Formula  Space group  Method  Result
Hf4MoC3N2  R-3m, #166  r2SCAN  formation energy -1.24 eV/atom
Tl2CO3  C2/m  HSE06  calculated band gap 3.60 eV
Tl2PbO2  Pnma, #62  r2SCAN+rVV10  density 9.42 g/cm³; energy above competing phases 39 meV/atom; cohesive energy 3.58 eV/atom
Hf2Ni2IrPt3  Cmmm, #65  r2SCAN  net magnetic moment 0.06 μB/atom